We ran r2SCAN on cubic Ga8SbAs7 (space group F-43m) (evaluated at temperature T = 600 K) and found that its frequency below which heat is carried (50%) is 50 cm-1 and its frequency below which heat is carried (90%) is 114 cm-1. When tetragonal ScSi2 (space group I41/amd) is calculated with HSE06, the density of states within about 0.2 eV of the Fermi level is 0.299 states/eV per atom. When Mg4SnSe5 (space group Immm) is calculated with PBEsol, the bulk modulus is 62 GPa. When monoclinic AuAg2F3 (space group C2/m) is calculated with r2SCAN (remark: has imaginary modes; without LO-TO splitting), the highest zone-center phonon is 374 cm⁻¹. When orthorhombic K3HgN5O11 (space group Pnma) is calculated with r2SCAN, the mean Bader charge (K) is 0.90 e, the mean Bader charge (Hg) is 0.96 e, the mean Bader charge (N) is 0.61 e and the mean Bader charge (O) is -0.61 e. When trigonal Ni2YSrP2 (space group P-3m1) is calculated with r2SCAN, the absorption of a small sphere in water (400 to 700 nm) is 27 μm²/μm³ and the absorption of a small sphere in water (700 to 1350 nm) is 8.1 μm²/μm³. When V6C2N (space group P-31m) is calculated with r2SCAN with the coupling to phonons, the Sommerfeld coefficient γ in r2SCAN is 13.91 mJ/(mol K²). When FeCr2Se4 (space group C2/m) is calculated with r2SCAN, the energy above hull is 23 meV/atom, the cohesive energy is 3.80 eV/atom and the density is 5.81 g/cm³. In the lab, FeCr2Se4 (C2/m) shows a density of 5.71 g/cm³ (monoclinic, NiAs-related, X-ray). When Cs2CeGdS4 (space group P-3m1) is calculated with r2SCAN+rVV10, the nearest neighbours (Gd–S) is 2.81 Å, the nearest neighbours (Ce–S) is 2.86 Å and the nearest neighbours (Cs–S) is 3.48 Å. We ran r2SCAN on tetragonal InZrY2N (space group P4/mmm) (remark: metallic, and in good metals electrons carry most of the heat) and found that its electronic thermal conductivity by Wiedemann Franz at 300 K (PBEsol) is 18 W/(m K), its bulk over shear modulus is 1.55, its longitudinal sound speed is 5.51 km/s, its transverse sound speed is 3.25 km/s, its mean sound speed is 3.60 km/s, its Debye temperature is 389 K and its minimum lattice thermal conductivity is 0.88 W/(m K). When orthorhombic MgSrBaSe3 (space group Pnma) (evaluated at temperature T = 600 K) is calculated with r2SCAN+rVV10, the median free path (heat carriers) is 8.8 nm, the median speed (heat carriers) is 1.9 km/s and the median lifetime (heat carriers) is 4.4 ps. We ran PBEsol on tetragonal AlCu3Te4 (space group I-42m) and found that its theoretical band gap is 0.00 eV. When Y4MgV3O12 (space group P-1) is calculated with r2SCAN+U, the mean Bader basin volume (Y) is 12.1 Å³, the mean Bader basin volume (Mg) is 4.4 Å³, the mean Bader basin volume (V) is 7.4 Å³ and the mean Bader basin volume (O) is 12.4 Å³. We ran r2SCAN on Mg6Cd2Ga (space group P-62m) and found that its interband ε2 (3 eV) is 6.7 and its interband ε2 (5 eV) is 1.3. We ran HSE06 on monoclinic Sn3Pb2S8 (space group C2/m) and found that its theoretical band gap is 1.21 eV. We ran r2SCAN+U on triplite LiCuSO4F and found that its field gradient Vzz (Li) is 0.086 ×10²¹ V/m², its field gradient's asymmetry (Li) is 0.36, its quadrupole coupling size (Li) is 0.084 MHz, its highest NQR line (Li) is 0.043 MHz, its field gradient Vzz (Cu) is -19.8 ×10²¹ V/m² and its field gradient's asymmetry (Cu) is 0.26.